Calculated properties

formula  method  remark  result
Os₃Ta/ZrO₂  r2SCAN with HSE06 band edges  a learned potential made the glass; doubtful  Schottky barrier to the valence band 3.64 eV
Pt₃Cu/HfO₂  r2SCAN with HSE06 band edges  a learned potential made the glass; doubtful  Schottky barrier to the valence band 2.97 eV
crystalline V₃WN₄/HfSiO₄, interfacial oxygen 2 nm⁻²  r2SCAN with HSE06 band edges  a learned potential made the glass; doubtful  Schottky barrier to the valence band 3.975 eV
Pd₃Tl/Al₂O₃  r2SCAN with HSE06 band edges  a learned potential made the glass; doubtful  Schottky barrier to the valence band 3.88 eV
crystalline Re₃Mg/HfO₂, interfacial oxygen 2 nm⁻²  r2SCAN with HSE06 band edges  a learned potential made the glass; doubtful  Schottky barrier to the valence band 3.95 eV
MnZr/ZrO₂  r2SCAN with HSE06 band edges  a learned potential made the glass; doubtful  Schottky barrier to the valence band 4.216 eV
largely disordered PbZn on amorphous Al2O3 with 4.5 O/nm² between them  r2SCAN with HSE06 band edges  a learned potential made the glass; doubtful  Schottky barrier to the valence band 3.62 eV
Sr₃Tc/SiO₂  r2SCAN with HSE06 band edges  a learned potential made the glass; doubtful  Schottky barrier to the valence band 6.393 eV
Cr/ZrO₂  r2SCAN with HSE06 band edges  a learned potential made the glass; doubtful  Schottky barrier to the valence band 3.828 eV
NbAs(001) contact on AgTcO₄(001)  r2SCAN+rVV10 with HSE06 band edges  this method failed a lab check: a barrier's change between two metals on one substrate  Schottky barrier to the valence band 2.44 eV
crystalline Ti₃HfN₄/HfSiO₄, interfacial oxygen 7 nm⁻²  r2SCAN with HSE06 band edges  a learned potential made the glass; doubtful  Schottky barrier to the valence band 3.167 eV
amorphous Al0.9Ti0.1O1.13N0.28 on GaN  r2SCAN with hybrid band edges  a learned potential made the glass  valence band offset Ev(GaN) − Ev(Al₀.₉Ti₀.₁O₁.₁₃N₀.₂₈) 0.544 eV